Simulation summary

r2SCAN+rVV10 predicts that Bi2AsS2 (space group C2/m) has an E above hull of 15 meV atom⁻¹, a cohesive energy per atom of 3.16 eV atom⁻¹, a density ρ of 7.19 g/cm³ and a ΔHf (incl. SOC) of -0.213 eV atom⁻¹.
r2SCAN predicts that Ag4MnGe2S7 (space group Cc) has an E above hull of 1 meV atom⁻¹, a cohesive energy per atom of 3.51 eV atom⁻¹ and a density ρ of 4.59 g/cm³.
r2SCAN+rVV10 gives Fr2S2 (space group Immm) an E above hull of 9 meV atom⁻¹, a density ρ of 4.87 g/cm³ and a ΔHf (incl. SOC) of -1.075 eV atom⁻¹.
r2SCAN+rVV10 gives NaCSO3Cl3·H2O (space group P2_1/c) an E above hull of 138 meV atom⁻¹, a cohesive energy per atom of 3.75 eV atom⁻¹ and a density ρ of 2.22 g/cm³.
r2SCAN predicts that Na2CdZn2O4 (space group C2/m) has an E above hull of 24 meV atom⁻¹, a cohesive energy per atom of 3.44 eV atom⁻¹ and a density ρ of 4.88 g/cm³.
When SrICl (phase not stated) is measured, the density is 4.1 g/cm³ (Eu2+-doped). r2SCAN+rVV10 gives SrICl (space group P21/m) an E above hull of 64 meV atom⁻¹, a cohesive energy per atom of 3.98 eV atom⁻¹, a density ρ of 3.74 g/cm³ and a ΔHf (incl. SOC) of -2.398 eV atom⁻¹.
r2SCAN+U predicts that CsKNpF6 (space group P-31c) has an E above hull of 57 meV atom⁻¹ and a density ρ of 3.91 g/cm³.
In the lab, FeIn2S4 (Fd-3m) shows a density of 4.67 g/cm³ (indite). r2SCAN gives FeIn2S4 (space group Fd-3m) an E above hull of 16 meV atom⁻¹, a cohesive energy per atom of 3.73 eV atom⁻¹ and a density ρ of 4.56 g/cm³.
r2SCAN+U gives SrCuCr2O8 (space group P-1) an E above hull of 60 meV atom⁻¹ and a density ρ of 4.24 g/cm³.
r2SCAN+rVV10 gives RbCu2RhCl8 (space group P-3) an E above hull of 80 meV atom⁻¹, a cohesive energy per atom of 3.16 eV atom⁻¹ and a density ρ of 3.61 g/cm³.
r2SCAN predicts that AgScSnS3 (space group Cmcm) has an E above hull of 39 meV atom⁻¹, a cohesive energy per atom of 4.25 eV atom⁻¹, a density ρ of 4.52 g/cm³ and a ΔHf (incl. SOC) of -1.080 eV atom⁻¹.
r2SCAN+rVV10 gives Cs3BS3 (space group P21/c) an E above hull of 0.0 meV atom⁻¹, a cohesive energy per atom of 3.83 eV atom⁻¹ and a density ρ of 3.70 g/cm³.